Simulation summary

Task: estimate the r²SCAN result for L21 Rh2MnPb.
Answer: total magnetic moment per formula unit 5.0 μB

Q: What does r²SCAN give for Pd5Si2F2 (space group P1, triclinic)?
A: The total magnetic moment per formula unit is 0.00 μB.

Q: What does r²SCAN give for Sc10Zr5Ru10Ag9Al (space group I4, tetragonal)?
A: The total magnetic moment per formula unit is 0.00 μB.

Q: What does r²SCAN give for calcium oxide (CaO2) (space group Pa-3, cubic)?
A: The total magnetic moment per formula unit is 0.00 μB.

Q: What does r²SCAN give for NiIr (space group P4/mmm)?
A: The total magnetic moment per formula unit is 0.00 μB.

Q: What does r²SCAN give for zirconium titanium arsenide (ZrTiAs2) (space group P4/mmm, tetragonal)?
A: The total magnetic moment per formula unit is 0.00 μB.

Task: estimate the r2SCAN+rVV10 result for Tl2Te3 (space group Cc).
Answer: total magnetic moment per formula unit 0.00 μB

Task: estimate the r²SCAN result for the Mn-Pt-Ni compound MnPt2Ni9 (space group P-3m1, trigonal) (remark: another spin order may be lower).
Answer: total magnetic moment per formula unit 11.24 μB

Task: estimate the r²SCAN result for calcium osmium silicide (CaOsSi2) (space group P21/m, monoclinic).
Answer: total magnetic moment per formula unit 0.00 μB

Q: What does vdW-DF-cx give for the Ag-Co-Pd-Sn compound AgCoPdSn (space group Pm, monoclinic) (remark: another spin order may be lower)?
A: The total magnetic moment per formula unit is 1.34 μB.

Q: What does r2SCAN+rVV10 give for barium neodymium sulfide (BaNd2S4) (space group Pnma, orthorhombic) (remark: 4f moments left out)?
A: The total magnetic moment per formula unit is 0.00 μB.

Task: estimate the r2SCAN+U+rVV10 result for K6Li2MnMo6O24·12H2O (space group R-3m, rhombohedral) (remark: the magnetic order is undecided).
Answer: total magnetic moment per formula unit 3.0 μB

Task: estimate the r2SCAN+rVV10 result for Hf3Te2 (space group I4/mmm).
Answer: total magnetic moment per formula unit 0.00 μB

Q: What does r²SCAN give for scandium molybdenum nitride (Sc3MoN4) (space group C2/m, monoclinic)?
A: The total magnetic moment per formula unit is 0.00 μB.

Q: What does r²SCAN give for Na3Dy(BO3)2 (space group P212121) (remark: 4f moments left out)?
A: The total magnetic moment per formula unit is 0.00 μB.

Task: estimate the HSEsol result for Mn2Zr2CSn2 (space group I4/mmm, tetragonal) (remark: another spin order may be lower).
Answer: total magnetic moment per formula unit 7.53 μB

Q: What does r2SCAN0 give for SrPrIO6 (space group P-31c, trigonal) (remark: 4f moments left out)?
A: The total magnetic moment per formula unit is 0.00 μB.

Task: estimate the r2SCAN+rVV10 result for C15H11Br2MnN3 (space group C2/c, monoclinic).
Answer: total magnetic moment per formula unit 0.00 μB

Q: What does r2SCAN+rVV10 give for rubidium antimonide (Rb5Sb4) (space group C2/m, monoclinic)?
A: The total magnetic moment per formula unit is 0.00 μB.

Task: estimate the r2SCANh result for β-SrHfS3.
Answer: total magnetic moment per formula unit 0.00 μB

Q: What does r²SCAN give for iron chromium oxide (FeCrO4) (space group I-4, tetragonal)?
A: The total magnetic moment per formula unit is 4.00 μB.

Q: What does r²SCAN give for Y3CHSe2 (space group P63/mmc)?
A: The total magnetic moment per formula unit is 0.00 μB.

Q: What does r²SCAN give for molybdenum silicide (Mo9Si) (space group P-4m2, tetragonal)?
A: The total magnetic moment per formula unit is 0.00 μB.

Task: estimate the GGA-PBE result for potassium silver fluoride (KAg4F4) (space group Cmmm, orthorhombic).
Answer: total magnetic moment per formula unit 0.00 μB